When tetragonal VRhNiZn (110) in #99 (thickness t = 3.8 Å) is calculated with PBEsol+DMFT, the theoretical band gap is 0.00 eV.